Computed values

We ran HSE06 + spin-orbit coupling on the In₀.₁₂₅Ga₀.₈₇₅As₀.₁₂₅Sb₀.₈₇₅–Ga₀.₇₅Al₀.₂₅Sb heterointerface on GaSb(001) and found that its electron barrier from In0.125Ga0.875As0.125Sb0.875 into Ga0.75Al0.25Sb is 0.391 eV, its hole barrier from In0.125Ga0.875As0.125Sb0.875 into Ga0.75Al0.25Sb is 0.0847 eV, its calculated energy gap of In₀.₁₂₅Ga₀.₈₇₅As₀.₁₂₅Sb₀.₈₇₅ is 0.404 eV and its calculated energy gap of Ga0.75Al0.25Sb is 0.880 eV.